{"formula": "Mn2GaAl", "sg": "Pmmm", "xc": "r2SCAN", "rms displacement at 298 K (Mn, a) [Å]": 0.071, "rms displacement at 298 K (Mn, b) [Å]": 0.078, "rms displacement at 298 K (Mn, c) [Å]": 0.071, "rms displacement at 298 K (Ga, a) [Å]": 0.075, "rms displacement at 298 K (Ga, b) [Å]": 0.075, "rms displacement at 298 K (Ga, c) [Å]": 0.073}
{"formula": "YInTe3", "sg": "Ama2", "xc": "r2SCAN+rVV10", "mean Bader basin volume (Y) [Å³]": 16.5, "mean Bader basin volume (In) [Å³]": 24.2, "mean Bader basin volume (Te) [Å³]": 47.7}